Simulation summary

At the r²SCAN level, AgGa₁₄Al [P4/mmm] shows a volume of 18 Å3/atom.

According to r²SCAN, the (110) TiV₃N₄ surface [Pm-3m] (V₂N₂-terminated, with TiVN₂ beneath and, on the other side, TiVN₂-terminated, with V₂N₂ beneath) has an averaged surface energy E_surf of 2.78 J m-2 and a mean direction-averaged surface stress (tensile positive) of 2.7 N/m.